rhombohedral Mg2BaSb2O8 [R-3, no. 148] was studied in DFT-r2SCAN, where its conduction-band effective mass equals 0.42 m_e.
Within DFT-r2SCAN, monoclinic NpLi2K2O4 [C2/m, no. 12] is found to have a conduction-band effective mass of 8.40 m_e.